DFT results

## BaNi2In5 intermetallic [Immm]
DFT (r2SCAN) results
plasma frequency: 4.18 eV
rms Fermi velocity: 7.05 ×10⁵ m/s
resistivity times mean free path: 21.3 ×10⁻¹⁶ Ω m²
lowest plasma frequency: 3.60 eV
highest plasma frequency: 4.90 eV
resistivity times mean free path along best axis: 15.7 ×10⁻¹⁶ Ω m²

## Sr2Au5Zn2 [P4/mmm]
DFT (r2SCAN) results
plasma frequency: 5.36 eV
rms Fermi velocity: 9.22 ×10⁵ m/s
resistivity times mean free path: 16.4 ×10⁻¹⁶ Ω m²
lowest plasma frequency: 4.64 eV
highest plasma frequency: 5.68 eV
resistivity times mean free path along best axis: 14.8 ×10⁻¹⁶ Ω m²

## Sc11Ni4Al9 intermetallic [Cmmm]
DFT (r2SCAN) results
plasma frequency: 2.68 eV
rms Fermi velocity: 3.24 ×10⁵ m/s
resistivity times mean free path: 24.6 ×10⁻¹⁶ Ω m²
lowest plasma frequency: 1.50 eV
highest plasma frequency: 3.93 eV
resistivity times mean free path along best axis: 12.9 ×10⁻¹⁶ Ω m²

## scandium nickel silicide Sc2NiSi2 [C2/m]
DFT (r2SCAN) results
plasma frequency: 2.83 eV
rms Fermi velocity: 3.43 ×10⁵ m/s
resistivity times mean free path: 22.5 ×10⁻¹⁶ Ω m²
lowest plasma frequency: 2.49 eV
highest plasma frequency: 3.06 eV
resistivity times mean free path along best axis: 19.5 ×10⁻¹⁶ Ω m²

## Ca2PtZn3 intermetallic [P63/mmc]
DFT (r2SCAN) results
plasma frequency: 4.64 eV
rms Fermi velocity: 5.74 ×10⁵ m/s
resistivity times mean free path: 14.0 ×10⁻¹⁶ Ω m²
lowest plasma frequency: 4.55 eV
highest plasma frequency: 4.68 eV
resistivity times mean free path along best axis: 13.8 ×10⁻¹⁶ Ω m²

## CsCl-type HgMn [Pm-3m]
DFT (r2SCAN) results
plasma frequency: 5.89 eV
rms Fermi velocity: 7.31 ×10⁵ m/s
resistivity times mean free path: 11.0 ×10⁻¹⁶ Ω m²

## Pd3NiZrHf2As4 [Pm]
DFT (r2SCAN) results
plasma frequency: 0.99 eV
rms Fermi velocity: 2.83 ×10⁵ m/s
resistivity times mean free path: 149 ×10⁻¹⁶ Ω m²
lowest plasma frequency: 0.74 eV
highest plasma frequency: 1.16 eV
resistivity times mean free path along best axis: 99.6 ×10⁻¹⁶ Ω m²

## LaPd2 intermetallic [Cmcm]
DFT (r2SCAN) results
plasma frequency: 3.54 eV
rms Fermi velocity: 5.00 ×10⁵ m/s
resistivity times mean free path: 21.6 ×10⁻¹⁶ Ω m²
lowest plasma frequency: 2.81 eV
highest plasma frequency: 4.23 eV
resistivity times mean free path along best axis: 16.1 ×10⁻¹⁶ Ω m²

## Ca4Ni3Ga intermetallic [Pmm2]
DFT (r2SCAN) results
plasma frequency: 3.14 eV
rms Fermi velocity: 3.82 ×10⁵ m/s
resistivity times mean free path: 21.2 ×10⁻¹⁶ Ω m²
lowest plasma frequency: 1.38 eV
highest plasma frequency: 4.08 eV
resistivity times mean free path along best axis: 12.0 ×10⁻¹⁶ Ω m²

## Pd7Ag intermetallic [Fm-3m]
DFT (r2SCAN) results
plasma frequency: 6.17 eV
rms Fermi velocity: 4.39 ×10⁵ m/s
resistivity times mean free path: 7.11 ×10⁻¹⁶ Ω m²
spin polarisation of current: -3 %

## Sc2Mn3 intermetallic [Cmce]
DFT (r2SCAN) results
plasma frequency: 1.71 eV
rms Fermi velocity: 1.48 ×10⁵ m/s
resistivity times mean free path: 26.8 ×10⁻¹⁶ Ω m²
lowest plasma frequency: 1.46 eV
highest plasma frequency: 2.08 eV
resistivity times mean free path along best axis: 18.7 ×10⁻¹⁶ Ω m²

## lutetium cobalt iridium boride LuCoIr2B2 [Cmmm]
DFT (r2SCAN) results
plasma frequency: 3.50 eV
rms Fermi velocity: 4.55 ×10⁵ m/s
resistivity times mean free path: 19.9 ×10⁻¹⁶ Ω m²
lowest plasma frequency: 2.46 eV
highest plasma frequency: 4.26 eV
resistivity times mean free path along best axis: 14.2 ×10⁻¹⁶ Ω m²

## Ba8SrGa2 [C2/m]
DFT (r2SCAN) results
plasma frequency: 1.21 eV
rms Fermi velocity: 2.02 ×10⁵ m/s
resistivity times mean free path: 74.4 ×10⁻¹⁶ Ω m²
lowest plasma frequency: 0.87 eV
highest plasma frequency: 1.39 eV
resistivity times mean free path along best axis: 58.7 ×10⁻¹⁶ Ω m²

## CaRh2Ge2 [P4/nmm]
DFT (r2SCAN) results
plasma frequency: 3.93 eV
rms Fermi velocity: 4.94 ×10⁵ m/s
resistivity times mean free path: 17.1 ×10⁻¹⁶ Ω m²
lowest plasma frequency: 2.14 eV
highest plasma frequency: 4.57 eV
resistivity times mean free path along best axis: 12.8 ×10⁻¹⁶ Ω m²

## Cr4SnGeN2 [P-6m2]
DFT (r2SCAN) results
plasma frequency: 3.20 eV
rms Fermi velocity: 6.14 ×10⁵ m/s
resistivity times mean free path: 29.6 ×10⁻¹⁶ Ω m²
lowest plasma frequency: 1.62 eV
highest plasma frequency: 3.75 eV
resistivity times mean free path along best axis: 21.5 ×10⁻¹⁶ Ω m²

## Sc2CoIn8 intermetallic [P4/mmm]
DFT (r2SCAN) results
plasma frequency: 4.24 eV
rms Fermi velocity: 6.24 ×10⁵ m/s
resistivity times mean free path: 18.5 ×10⁻¹⁶ Ω m²
lowest plasma frequency: 3.03 eV
highest plasma frequency: 4.73 eV
resistivity times mean free path along best axis: 15.5 ×10⁻¹⁶ Ω m²

## CaPtSn [Pnma]
DFT (r2SCAN) results
plasma frequency: 3.87 eV
rms Fermi velocity: 5.95 ×10⁵ m/s
resistivity times mean free path: 20.9 ×10⁻¹⁶ Ω m²
lowest plasma frequency: 3.09 eV
highest plasma frequency: 4.36 eV
resistivity times mean free path along best axis: 16.8 ×10⁻¹⁶ Ω m²

## Sr8In2P [C2/m]
DFT (r2SCAN) results
plasma frequency: 1.73 eV
rms Fermi velocity: 2.87 ×10⁵ m/s
resistivity times mean free path: 57.2 ×10⁻¹⁶ Ω m²
lowest plasma frequency: 0.83 eV
highest plasma frequency: 2.59 eV
resistivity times mean free path along best axis: 30.7 ×10⁻¹⁶ Ω m²

## BaMgIn2Ga intermetallic [I-4m2]
DFT (r2SCAN) results
plasma frequency: 3.88 eV
rms Fermi velocity: 6.69 ×10⁵ m/s
resistivity times mean free path: 24.2 ×10⁻¹⁶ Ω m²
lowest plasma frequency: 2.70 eV
highest plasma frequency: 4.35 eV
resistivity times mean free path along best axis: 20.3 ×10⁻¹⁶ Ω m²

## Fe3Rh intermetallic [Fm-3m]
DFT (r2SCAN) results
plasma frequency: 5.57 eV
rms Fermi velocity: 7.23 ×10⁵ m/s
resistivity times mean free path: 13.1 ×10⁻¹⁶ Ω m²
spin polarisation of current: 47 %

## YPdPt4 intermetallic [F-43m]
DFT (r2SCAN) results
plasma frequency: 4.06 eV
rms Fermi velocity: 4.49 ×10⁵ m/s
resistivity times mean free path: 14.9 ×10⁻¹⁶ Ω m²

## Mg3Au5 intermetallic [P4/mmm]
DFT (r2SCAN) results
plasma frequency: 7.24 eV
rms Fermi velocity: 11.5 ×10⁵ m/s
resistivity times mean free path: 11.1 ×10⁻¹⁶ Ω m²
lowest plasma frequency: 7.24 eV
highest plasma frequency: 7.25 eV
resistivity times mean free path along best axis: 11.0 ×10⁻¹⁶ Ω m²

## Mn2FeRh9 [P4/mmm]
DFT (r2SCAN) results
plasma frequency: 4.26 eV
rms Fermi velocity: 3.22 ×10⁵ m/s
resistivity times mean free path: 9.61 ×10⁻¹⁶ Ω m²
lowest plasma frequency: 3.41 eV
highest plasma frequency: 4.63 eV
resistivity times mean free path along best axis: 8.33 ×10⁻¹⁶ Ω m²

## lithium cerium uranium sulfide Li3CeU2S6 [C2/m]
DFT (r2SCAN) results
plasma frequency: 0.97 eV
rms Fermi velocity: 2.48 ×10⁵ m/s
resistivity times mean free path: 144 ×10⁻¹⁶ Ω m²
lowest plasma frequency: 0.55 eV
highest plasma frequency: 1.21 eV
resistivity times mean free path along best axis: 88.4 ×10⁻¹⁶ Ω m²

## PdIn2 intermetallic [I4/mcm]
DFT (r2SCAN) results
plasma frequency: 6.58 eV
rms Fermi velocity: 9.35 ×10⁵ m/s
resistivity times mean free path: 11.5 ×10⁻¹⁶ Ω m²
lowest plasma frequency: 5.77 eV
highest plasma frequency: 6.95 eV
resistivity times mean free path along best axis: 10.8 ×10⁻¹⁶ Ω m²

## Y3Mg3AuZn2 intermetallic [P-62m]
DFT (r2SCAN) results
plasma frequency: 3.47 eV
rms Fermi velocity: 3.62 ×10⁵ m/s
resistivity times mean free path: 15.8 ×10⁻¹⁶ Ω m²
lowest plasma frequency: 2.64 eV
highest plasma frequency: 4.71 eV
resistivity times mean free path along best axis: 8.84 ×10⁻¹⁶ Ω m²

## Pd3PtIn intermetallic [P-1]
DFT (r2SCAN) results
plasma frequency: 4.22 eV
rms Fermi velocity: 4.81 ×10⁵ m/s
resistivity times mean free path: 14.7 ×10⁻¹⁶ Ω m²
lowest plasma frequency: 3.87 eV
highest plasma frequency: 4.80 eV
resistivity times mean free path along best axis: 12.1 ×10⁻¹⁶ Ω m²

## francium cobalt bromide Fr3Co2Br8 [R-3m]
r²SCAN+U+rVV10 results
plasma frequency: 0.99 eV
rms Fermi velocity: 1.42 ×10⁵ m/s
resistivity times mean free path: 81.9 ×10⁻¹⁶ Ω m²
lowest plasma frequency: 0.21 eV
highest plasma frequency: 1.21 eV
resistivity times mean free path along best axis: 56.1 ×10⁻¹⁶ Ω m²

## zirconium germanide Zr3Ge [I-4]
DFT (r2SCAN) results
plasma frequency: 1.55 eV
rms Fermi velocity: 1.36 ×10⁵ m/s
resistivity times mean free path: 30.5 ×10⁻¹⁶ Ω m²
lowest plasma frequency: 1.39 eV
highest plasma frequency: 1.82 eV
resistivity times mean free path along best axis: 24.1 ×10⁻¹⁶ Ω m²

## Sn2Ba2As2P [C2/m]
r²SCAN+rVV10 results
plasma frequency: 2.05 eV
rms Fermi velocity: 5.35 ×10⁵ m/s
resistivity times mean free path: 67.2 ×10⁻¹⁶ Ω m²
lowest plasma frequency: 1.05 eV
highest plasma frequency: 2.89 eV
resistivity times mean free path along best axis: 34.7 ×10⁻¹⁶ Ω m²

## La2Pd3In5 intermetallic [Cmc21]
DFT (r2SCAN) results
plasma frequency: 2.97 eV
rms Fermi velocity: 3.80 ×10⁵ m/s
resistivity times mean free path: 22.7 ×10⁻¹⁶ Ω m²
lowest plasma frequency: 2.08 eV
highest plasma frequency: 4.00 eV
resistivity times mean free path along best axis: 13.2 ×10⁻¹⁶ Ω m²

## BaSbTeO6 [P312]
DFT (r2SCAN) results
plasma frequency: 1.19 eV
rms Fermi velocity: 1.51 ×10⁵ m/s
resistivity times mean free path: 67.1 ×10⁻¹⁶ Ω m²
lowest plasma frequency: 0.51 eV
highest plasma frequency: 1.41 eV
resistivity times mean free path along best axis: 47.5 ×10⁻¹⁶ Ω m²